First-principles data

PBEsol predicts that K2AgF4 (space group P21/c) has a W (frontier d band) of 0.55 eV, a largest hopping integral in the frontier d bands of 0.088 eV, a dimensionality of the strong-hopping network of 1 and a spread in frontier d-orbital energies εd of 0.00 eV.

PBEsol predicts that monoclinic Cu1 F4 H2 (space group P2_1/c) has a W (frontier d band) of 1.15 eV, a largest hopping integral in the frontier d bands of 0.147 eV, a dimensionality of the strong-hopping network of 2 and a spread in frontier d-orbital energies εd of 0.00 eV.